DFT results

[r²SCAN+rVV10] K3DyY2Se6 (space group C2/m): shortest Dy–Se bond length = 2.87 Å, shortest Y–Se bond length = 2.88 Å, shortest K–Se bond length = 3.27 Å
[DFT-r2SCAN] MnRuIr2 (space group I4/mmm, tetragonal): NN Ir–Ir separation = 2.69 Å, shortest Mn–Ru bond length = 2.69 Å
[DFT-r2SCAN] KNa2AgO2 (space group Pnnm, orthorhombic): shortest Ag–O bond length = 2.02 Å, shortest Na–O bond length = 2.25 Å, shortest K–O bond length = 2.80 Å
[DFT-r2SCAN] one-dimensional long-period superstructure PdCu3 (space group P4/mmm, tetragonal): NN Cu–Cu separation = 2.59 Å, shortest Pd–Cu bond length = 2.59 Å
[DFT-r2SCAN] HfZrZn2 (space group P4/mmm, tetragonal): shortest Hf–Zn bond length = 2.83 Å, shortest Zr–Zn bond length = 2.89 Å
[r²SCAN+rVV10] RbAg2Zn2Br7 (space group R32): shortest Zn–Br bond length = 2.40 Å, shortest Ag–Br bond length = 2.60 Å, shortest Rb–Br bond length = 3.38 Å
[r²SCAN+rVV10] RbSc5Te8 (space group C2/m): shortest Sc–Te bond length = 2.86 Å, shortest Rb–Te bond length = 3.87 Å
[DFT-r2SCAN] Co5IrAl6 (space group Cmmm, orthorhombic): shortest Co–Al bond length = 2.44 Å, shortest Ir–Al bond length = 2.52 Å
[DFT-r2SCAN] Pt6Cu5Ge (space group Cmmm, orthorhombic): shortest Pt–Cu bond length = 2.57 Å, shortest Pt–Ge bond length = 2.58 Å
[DFT-r2SCAN] LaAg2Zn3 (space group P6/mmm, hexagonal): shortest Ag–Zn bond length = 2.73 Å, NN Zn–Zn separation = 2.73 Å, shortest La–Ag bond length = 3.15 Å
[DFT-r2SCAN] MnPaP2N6 (space group C2/c): shortest P–N bond length = 1.61 Å, shortest Mn–N bond length = 1.96 Å, shortest Pa–N bond length = 2.17 Å
[DFT-r2SCAN] Pt9Al2Sb (space group P4/mmm): shortest Pt–Al bond length = 2.71 Å, NN Pt–Pt separation = 2.74 Å, shortest Pt–Sb bond length = 2.79 Å